Computed values

trigonal CdMg$_3$O$_4$ (P3m1)
functional: SevenNet-l3i5+D3(BJ) (machine-learned potential)
unit cell volume: 104.6 Å³
number of formula units Z: 1
volume per atom: 13.07 Å³

tetragonal ZrHf$_3$CN$_3$ (I4mm)
functional: MACE-MPA-0 (machine-learned potential)
unit cell volume (Z = 2): 190.7 Å³

orthorhombic CaCd$_3$O$_4$ (Cmmm)
functional: DFT (PBEsol)
unit cell volume: 210.2 Å³
number of atoms in the cell: 16
volume per atom: 13.14 Å³

monoclinic SiSeS (P2$_1$)
functional: HSE06+D3
unit cell volume (Z = 4): 310.9 Å³